Computed values

crystal	space group	system	measured	method	result
intermetallic RuCo<sub>2</sub>Ni<sub>2</sub>	C2/m, no. 12	-	-	PBEsol+DMFT	Sommerfeld coefficient γ 52.45 mJ/(mol K²)
ZrIrSi (zirconium iridium silicide)	Pnma, no. 62	-	-	PET-OMAD-S (machine-learned potential)	lowest ω<sub>opt</sub>(Γ) (< 0 if imaginary) 93.51 cm-1; coefficient of linear expansion at 300 K averaged over the three principal axes 8.041 10⁻⁶/K; average Grüneisen parameter at 300 K 1.948; C<sub>p</sub>(300 K) 68.70 J/(mol K); S_298.15 88.83 J/(mol K)
Ti4MoMn5	P4/mmm	-	-	r²SCAN	energy of cohesion 4.12 eV/atom; density of states at the Fermi energy 0.58 per eV per atom; band value of the electronic specific heat coefficient 13.7 mJ/(mol K²); density ρ 6.99 g/cm^3
titanium diphosphide (TiP2)	Pnma, no. 62	-	-	r²SCAN	lattice vibrational entropy at 50 K 1.2 J/(mol K); lattice vibrational entropy at 100 K 9.9 J/(mol K); lattice vibrational entropy at 200 K 37.5 J/(mol K); lattice vibrational entropy at 298 K 61.2 J/(mol K); lattice vibrational entropy at 600 K 109.2 J/(mol K); lattice vibrational entropy at 1000 K 146.4 J/(mol K)
intermetallic TaNb<sub>14</sub>Ga	P4/mmm, no. 123	-	-	r²SCAN	E_above_hull 31 meV atom⁻¹; energy of cohesion 6.34 eV/atom; density of states at the Fermi energy 1.25 per eV per atom; band value of the electronic specific heat coefficient 47.0 mJ/(mol K²); density ρ 9.00 g/cm^3; formation energy E<sub>f</sub> calculated with spin–orbit coupling (SOC) -0.043 eV/atom
AlAsS<sub>3</sub>	C2/m, no. 12	-	-	r²SCAN+rVV10	lattice vibrational entropy at 50 K 20.0 J/(mol K); lattice vibrational entropy at 100 K 48.0 J/(mol K); lattice vibrational entropy at 200 K 100.5 J/(mol K); lattice vibrational entropy at 298 K 141.5 J/(mol K); lattice vibrational entropy at 600 K 222.5 J/(mol K); lattice vibrational entropy at 1000 K 284.5 J/(mol K)
MgScTi4Co6	I4/mmm	at 5 GPa	-	PBEsol+DMFT	Sommerfeld coefficient γ 37.33 mJ/(mol K²)
CsCo<sub>2</sub>S<sub>2</sub> (cesium cobalt sulfide)	I4/mmm, no. 139	(100) slab, thickness t = 7.4 Å	-	PBEsol+DMFT	Sommerfeld coefficient γ 11.205 mJ/(mol K²)
Ni5Sn	Cmmm	-	-	PBEsol+DMFT	Sommerfeld coefficient γ 28.722 mJ/(mol K²)
intermetallic La<sub>3</sub>PdAg<sub>2</sub>	Cmmm, no. 65	-	-	r²SCAN	E_above_hull 28 meV atom⁻¹; energy of cohesion 4.04 eV/atom; density of states at the Fermi energy 0.86 per eV per atom; band value of the electronic specific heat coefficient 12.12 mJ/(mol K²); density ρ 7.70 g/cm^3
intermetallic Zr<sub>5</sub>Bi<sub>3</sub>	P6<sub>3</sub>/mcm, no. 193	-	-	r²SCAN	E_above_hull 39 meV atom⁻¹; energy of cohesion 4.81 eV/atom; density of states at the Fermi energy 0.64 per eV per atom; band value of the electronic specific heat coefficient 12.08 mJ/(mol K²); density ρ 9.39 g/cm^3; formation energy E<sub>f</sub> calculated with spin–orbit coupling (SOC) -0.364 eV/atom
CaRu<sub>2</sub>Zn<sub>2</sub>C (calcium ruthenium zinc carbide)	P4/mmm, no. 123	-	-	r²SCAN	E_above_hull 0.0 meV atom⁻¹; energy of cohesion 4.40 eV/atom; density of states at the Fermi energy 0.46 per eV per atom; band value of the electronic specific heat coefficient 6.54 mJ/(mol K²); density ρ 6.99 g/cm^3
HfPd6In	P4/mmm	-	-	r²SCAN	E_above_hull 0.0 meV atom⁻¹; energy of cohesion 4.89 eV/atom; density of states at the Fermi energy 0.23 per eV per atom; band value of the electronic specific heat coefficient 4.32 mJ/(mol K²); density ρ 12.17 g/cm^3; formation energy E<sub>f</sub> calculated with spin–orbit coupling (SOC) -0.717 eV/atom
intermetallic Ba<sub>4</sub>Pd<sub>3</sub>Zn	Pmm2, no. 25	-	-	r²SCAN	E_above_hull 31 meV atom⁻¹; energy of cohesion 3.23 eV/atom; density of states at the Fermi energy 0.57 per eV per atom; band value of the electronic specific heat coefficient 10.72 mJ/(mol K²); density ρ 6.04 g/cm^3
AuNb<sub>2</sub>Te<sub>4</sub> (gold niobium telluride)	P3m1, no. 156	-	-	r²SCAN+rVV10	E_above_hull 105 meV atom⁻¹; energy of cohesion 4.27 eV/atom; density of states at the Fermi energy 0.51 per eV per atom; band value of the electronic specific heat coefficient 8.47 mJ/(mol K²); density ρ 8.18 g/cm^3; formation energy E<sub>f</sub> calculated with spin–orbit coupling (SOC) -0.351 eV/atom
Y2ScIr2	C2/m	-	-	r²SCAN	E_above_hull 57 meV atom⁻¹; energy of cohesion 6.16 eV/atom; density of states at the Fermi energy 0.49 per eV per atom; band value of the electronic specific heat coefficient 5.80 mJ/(mol K²); density ρ 9.22 g/cm^3; formation energy E<sub>f</sub> calculated with spin–orbit coupling (SOC) -0.841 eV/atom
intermetallic Ca<sub>3</sub>Ag<sub>7</sub>Ga<sub>4</sub>	C2/m, no. 12	-	-	r²SCAN	E_above_hull 34 meV atom⁻¹; energy of cohesion 2.99 eV/atom; density of states at the Fermi energy 0.39 per eV per atom; band value of the electronic specific heat coefficient 12.9 mJ/(mol K²); density ρ 6.76 g/cm^3
CeCo2As2	I4/mmm	-	-	r²SCAN	E_above_hull 41 meV atom⁻¹; energy of cohesion 4.58 eV/atom; density of states at the Fermi energy 0.62 per eV per atom; band value of the electronic specific heat coefficient 7.35 mJ/(mol K²); density ρ 8.17 g/cm^3
calcium cyanate (CaC2O2N2)	R3c, no. 161	-	-	r²SCAN	theoretical density at a temperature of 300 K 2.63 g/cm^3; B<sub>static</sub> 64 GPa; bulk modulus B at 0 K 61 GPa; bulk modulus B at 300 K 58 GPa; heat capacity at constant pressure (T = 300 K) 96.6 J/(mol K); heat capacity per unit mass at 300 K 0.781 J/g·K
Hf<sub>3</sub>ZrBe<sub>2</sub>Ge<sub>2</sub>Te<sub>2</sub>	P-6m2, no. 187	element: Ge	-	r²SCAN+rVV10, harmonic, at constant volume	r2SCAN harmonic phonon heat capacity at 298 K 219 J/(mol K)
Ta3WTi2C6	P-3m1	-	-	PBEsol+DMFT	Sommerfeld coefficient γ 12.61 mJ/(mol K²)
intermetallic SrCaPt<sub>2</sub>Zn<sub>2</sub>	P-3m1, no. 164	-	-	r²SCAN	E_above_hull 26 meV atom⁻¹; energy of cohesion 3.82 eV/atom; density of states at the Fermi energy 0.35 per eV per atom; band value of the electronic specific heat coefficient 4.98 mJ/(mol K²); density ρ 8.16 g/cm^3; formation energy E<sub>f</sub> calculated with spin–orbit coupling (SOC) -0.759 eV/atom
hexagonal niobium diboride (NbB2)	-	sheared by +6.75% between the [1-100] and [11-20] axes	unstrained NbB2 (P6/mmm): Sommerfeld coefficient = 2.361 mJ/(mol K²)	PBEsol+DMFT	Sommerfeld coefficient γ 2.583 mJ/(mol K²)
SrPt2B	P6222	-	-	r²SCAN	E_above_hull 42 meV atom⁻¹; energy of cohesion 5.62 eV/atom; density of states at the Fermi energy 0.48 per eV per atom; band value of the electronic specific heat coefficient 4.56 mJ/(mol K²); density ρ 11.64 g/cm^3; formation energy E<sub>f</sub> calculated with spin–orbit coupling (SOC) -0.739 eV/atom